Compound, Symmetry, experiment, Functional, Site magnetic moment (max.) [μB], Saturation magnetisation μ_0M_s [T], Energy gain of the FM state over the most stable alternative spin configuration [meV per magnetic atom]
NiFe2O4, C2/m, "NiFe2O4 (inverse spinel, Fd-3m): ordered moment 4.73 μB (for Fe, octahedral B site, neutron diffraction); NiFe2O4 (spinel, Fd-3m): saturation magnetisation 0.34 T (298 K)", r²SCAN+U, 3.90, 0.00, -184